First-principles data

Q: What does r2SCAN+U give for Ca2NiSbO6 (space group No. 11)?
A: The ΔHf is -2.21 eV atom⁻¹.

Q: What does r2SCAN+U+rVV10 give for CdMn3Cl8 (space group No. 166)?
A: The ΔHf is -1.56 eV atom⁻¹.

Q: What does r2SCAN+rVV10 give for Co3RuNi4Si4 (space group No. 2) (remark: doubtful: it includes the strain energy of another functional's geometry)?
A: The ΔHf is -0.42 eV atom⁻¹.

Task: estimate the r2SCAN+U result for NiP3O9 (space group No. 19).
Answer: ΔHf -2.07 eV atom⁻¹

Task: estimate the r2SCAN+U result for CuAl6(PO4)4(OH)8·4H2O (space group P-1).
Answer: ΔHf -2.13 eV atom⁻¹

Q: What does DFT (r2SCAN) give for CrTiSe4 (space group No. 10)?
A: The ΔHf is -0.97 eV atom⁻¹.

Q: What does DFT (PBEsol) give for Zr3Si5C8 (space group No. 156)?
A: The ΔHf is -0.02 eV atom⁻¹.

Task: estimate the r2SCAN+U+rVV10 result for Cs2CdVBr6 (space group No. 225).
Answer: ΔHf -1.51 eV atom⁻¹